Calculated properties

| formula | space group | system | method | computed energy gap at the surface [eV] |
|---|---|---|---|---|
| K3LiSi4 | Pnma | (101) surface, ending in 2 K over K | r2SCAN meta-GGA | 1.20 |